YAM (Y4Al2O9), Co_Y, Wyckoff site 4e at 0.28, 0.09, 0.81, growth conditions giving the lowest defect formation energy; r2SCAN with HSE06 band edges; E_f(q = -3, EF = E_VBM) 15.94 eV; E_f(q = -4, EF = E_VBM) 22.34 eV
CaMg(AsO4)F (C2/c), Mo on As's site; DFT-HSE06; trap level Et − Ev (1+/0) 4.40 eV; trap depth Ec − Et (1+/0) 1.92 eV; trap level Et − Ev (0/1−) 5.96 eV